Co3CuAl2 (Cm)
functional: r2SCAN meta-GGA
remark: doubtful: it relaxed to a cell whose proportions differ from the given one's by over 8%; another spin order may be lower
magnetic moment per formula unit: 4.41 μB

CaLaFeSbO6 (P1)
functional: r2SCAN+U
net magnetic moment: 0.00 μB/formula unit

Ni8Ge (#139)
functional: r2SCAN meta-GGA
net magnetic moment: 3.96 μB/formula unit

MnFe4Ge3 (#229)
functional: HSE06 hybrid DFT
remark: another spin order may be lower
magnetic moment: 12.35 μB per formula unit

KPr3C2Te3 (#20)
functional: r2SCAN+rVV10
remark: 4f moments left out
total magnetization: 0.00 μB per formula unit

YScCl3 (#12)
functional: r2SCAN meta-GGA
total magnetic moment: 0.00 μB per formula unit

orthorhombic CrAs
functional: DFT (PBEsol)
magnetic moment: 0.00 μB per formula unit

Ba2CaRh (#71)
functional: r2SCAN+rVV10
net magnetic moment: 0.26 μB per formula unit

La2FeCoO6 (R-3)
functional: r2SCAN meta-GGA
total magnetic moment per formula unit: 5.0 μB

Mn2YBiO6 (#146)
functional: r2SCAN+rVV10
magnetic moment per formula unit: 8.0 μB

cubic Mg3As2 (#206)
functional: r2SCAN+rVV10
total magnetic moment: 0.00 μB/formula unit

K6PdSi2 (#166)
functional: r2SCAN meta-GGA
magnetic moment: 0.00 μB/formula unit